First-principles data

r²SCAN predicts that RaNH [I4mm, tetragonal] has an energy above hull of 0.0 meV/atom, a cohesive energy of 3.47 eV/atom, a density of 6.94 g/cm³ and a formation energy with spin-orbit coupling of -0.607 eV/atom. r²SCAN predicts that LiC2O2 [C2/m] has an energy above hull of 294 meV/atom, a cohesive energy of 5.62 eV/atom and a density of 1.91 g/cm³. r²SCAN gives olivine-type lithium zinc bromide an energy above hull of 3 meV/atom, a cohesive energy of 2.86 eV/atom and a density of 3.82 g/cm³. r2SCAN+rVV10 predicts that RbCdSbBr6 [P312] has an energy above hull of 44 meV/atom, a cohesive energy of 2.61 eV/atom, a density of 4.05 g/cm³ and a formation energy with spin-orbit coupling of -1.065 eV/atom. r²SCAN predicts that potassium lithium zirconium sulfide (K₃LiZr₃S₈) [R-3m, rhombohedral] has an energy above hull of 28 meV/atom, a cohesive energy of 4.72 eV/atom and a density of 2.98 g/cm³. r²SCAN predicts that gadolinium hafnate (Gd₂Hf₂O₇) [Fd-3m, cubic] has an energy above hull of 0.0 meV/atom, a cohesive energy of 7.49 eV/atom, a density of 8.90 g/cm³ and a formation energy with spin-orbit coupling of -3.797 eV/atom. r2SCAN+rVV10 predicts that cesium thallium iodide (Cs₂TlI₅) [I4mm, tetragonal] has an energy above hull of 54 meV/atom, a cohesive energy of 2.45 eV/atom, a density of 4.56 g/cm³ and a formation energy with spin-orbit coupling of -1.045 eV/atom. r2SCAN+U predicts that copper manganese gallium oxide (CuMnGaO₄) [P4₁22, tetragonal] has an energy above hull of 41 meV/atom and a density of 5.81 g/cm³. r2SCAN+rVV10 gives KAg3HfS4 [P-43m] an energy above hull of 70 meV/atom, a cohesive energy of 4.15 eV/atom, a density of 4.63 g/cm³ and a formation energy with spin-orbit coupling of -0.881 eV/atom. r²SCAN predicts that BeZnGe₂As₄ [I-42m, tetragonal] has an energy above hull of 15 meV/atom, a cohesive energy of 3.29 eV/atom and a density of 5.12 g/cm³. r2SCAN+rVV10 gives cesium potassium neptunium sulfide (Cs₂K₃NpS₆) [C2/m, monoclinic] an energy above hull of 161 meV/atom, a cohesive energy of 3.60 eV/atom, a density of 3.55 g/cm³ and a formation energy with spin-orbit coupling of -1.319 eV/atom. r2SCAN+U+rVV10 gives cesium magnesium manganese bromide (CsMgMnBr₅) [C2/c, monoclinic] an energy above hull of 84 meV/atom and a density of 3.84 g/cm³. r2SCAN+rVV10 predicts that C₁₇H₁₉ClN₂O₃ [C2, monoclinic] has an energy above hull of 210 meV/atom, a cohesive energy of 4.84 eV/atom and a density of 1.50 g/cm³. r²SCAN gives thallium hafnium tantalum oxide (TlHfTaO₆) [P4₂nm, tetragonal] an energy above hull of 50 meV/atom, a cohesive energy of 6.37 eV/atom, a density of 9.45 g/cm³ and a formation energy with spin-orbit coupling of -2.639 eV/atom. r2SCAN+rVV10 predicts that Ag₂SnGeSe₄ [Pmn2₁, orthorhombic] has an energy above hull of 37 meV/atom, a cohesive energy of 3.34 eV/atom, a density of 5.75 g/cm³ and a formation energy with spin-orbit coupling of -0.254 eV/atom. r²SCAN gives rubidium tetraperoxoniobate (Rb₃Nb(O₂)₄) [I-42m, tetragonal] an energy above hull of 79 meV/atom, a cohesive energy of 4.14 eV/atom and a density of 3.95 g/cm³.